DFT results

Ge incorporated on the As sublattice in WZ AlAs was studied in the study of a defect (r²SCAN+rVV10, along one configuration coordinate), where its RT width of the acceptor PL band equals 0.22 eV and its total Huang-Rhys (HR) factor of the defect centre equals 3.8.